According to PBEsol, rock-salt zirconium nitride (Fm-3m, #225) has a resistivity of a square wire of width 8 nm at 300 K of 17.1 μΩ·cm. At the PBEsol level, Ni2TiAl (Fm-3m) shows a resistivity of a square wire of width 8 nm at 300 K of 48.4 μΩ·cm.